DFT results

We ran r2SCAN shifted to the HSE06 gap on monoclinic BaNb2N4 [#9] and found that its long-wavelength index of refraction is 2.41, its high-frequency dielectric constant is 5.81, its index of refraction at 589 nm is 2.57, its long-wavelength Δn is 0.135, its Δn(589 nm) is 0.149 and its constringence is 11.